Computed values

crystal  symmetry  system  theory  remark  result
Tl5Sn3Br12  P-62m, #189  -  r2SCAN+rVV10  -  occupation n_4p per Br atom 5.3; occupied Br 4p band centre relative to EF -2.38 eV
BaSi7N10  Pc, #7  -  r2SCAN  -  refractive index n for polarisation along θ = 28° from z, φ = 0° from x 2.012; nb 2.018; refractive index n for polarisation along θ = 62° from z, φ = 180° from x 2.027
tetragonal Ga2AsP(112) [zincblende (110)] deposited on cubic Y2O3(110)  -  -  r2SCAN+rVV10 with HSE06 band edges  -  valence band lineup (Ga2AsP measured from Y2O3) 3.56 eV; conduction band lineup (Ga2AsP measured from Y2O3) -0.36 eV
Ba7Hf(BO3)6  R-3, #148  -  r2SCAN  -  elastic stiffness C15 1.4 GPa
Mg4CuIn  C2/c, #15  -  r2SCAN  -  formation enthalpy -0.09 eV/atom
wurtzite CdTe  P63mc  -  HSE06+SOC  -  relaxation-time-normalized electrical conductivity of the undoped crystal parallel to the a axis at 900 K 0.0011 ×10¹⁸ per Ω m s; intrinsic electrical conductivity in the c direction divided by the relaxation time at 900 K 0.0012 ×10¹⁸ per Ω m s
NbWSiP  Imm2, #44  -  PBEsol  -  mean atomic volume 15.2 Å3/atom
Ga2P3O9F3  P63/m, #176  -  r2SCAN  -  minimum P–O interatomic distance 1.50 Å; minimum P–F interatomic distance 1.53 Å; minimum Ga–O interatomic distance 1.89 Å
Cu2BiAlOSe3  P1, #1  -  r2SCAN+D3(BJ)-ATM  -  electron effective mass 0.37 m₀
PtPd2Cu  P4/mmm  -  EAM (force field)  -  mean atomic volume 13.9 Å3/atom
MgFeRh4Al2  P4/mmm, #123  Ga substitutional on Al (site 1 of 2), 1 in 8  PBEsol  -  DOS within ~0.4 eV of EF 0.331 states/eV per atom; spin polarization ratio near the Fermi energy -6.18 %; total spin moment ms of the cell 17.25 μ_B; highest spin magnetic moment among all atomic sites 3.197 μ_B
KTl2OsBr8  P2/m, #10  -  HSE06  -  calculated energy gap 0.32 eV
Zr(PO4)F  C2/c, #15  H interstitial  r2SCAN with HSE06 band edges  -  trap level Et − Ev (+1/−1) 4.26 eV; trap depth Ec − Et (+1/−1) 1.87 eV
LaAg2AlPb  I4mm, #107  1 + 1 superlattice  MS-PBEl  -  DOS within ~0.4 eV of EF 0.392 states/eV per atom
Mg4Ni5Sb4  R3m, #160  -  r2SCAN  -  mean atomic volume 17.1 Å3/atom
ZrB12 contact to AlN(10-10)  -  -  r2SCAN  -  interfacial energy σ 2.50 J m⁻²
SrMo3O6(PO4)2  P21/m, #11  at 300 K  r2SCAN+U  -  third-order anharmonic force in classically sampled thermal configurations as a percent of the harmonic force 14
Sr2CuIn8  P4/mmm  -  r2SCAN  -  electric field gradient (EFG) Vzz at strontium nuclei 1.06 ×10²¹ V/m²; Sr-site field-gradient asymmetry parameter 0.00; size of the Sr NMR quadrupolar coupling CQ 7.83 MHz; highest Sr NQR frequency 1.30 MHz; electric field gradient (EFG) Vzz at copper nuclei -0.68 ×10²¹ V/m²; Cu-site field-gradient asymmetry parameter 0.00
CoNiGa2  Cmcm, #63  -  r2SCAN  -  real part ε1 of the complex permittivity for 633 nm light 0.76; imaginary part of the dielectric function at 633 nm 11
NaCu3Ni4O12  Im-3, #204  (100) slab  r2SCAN  -  WF 6.14 eV
Ga2SbS4  I4/m  -  MACE-MPA-0 (machine-learned potential)  -  formation enthalpy -0.45 eV/atom
BaSbF6  C2/m, #12  -  HSE06  -  largest sphere-integrated Sb moment magnitude 0.18 μ_B
VBr2I  Cmcm  Se substituting for Br, 1 in 16  r2SCAN+D3(BJ)  doubtful: the cells may be in different spin or electronic states, so their differences needn't come from the stated change  unit cell dimension a 11.31 Å; lattice parameter b 6.910 Å; c lattice constant 6.269 Å; relative change in volume per atom -0.362 %
C26H18Br2Cl2CuN4O6S2  P-1, #2  -  r2SCAN+SOC  -  μ_orb of Cu (spins ∥ [0.39 −0.36 1]) 0.017 μ_B; μ_orb of Cu (spins ∥ [1 0.79 0]) 0.023 μ_B